Computed values

r2SCAN+rVV10 gives ZnLuRbTe2S in #63 an electron effective mass of 0.46 mₑ.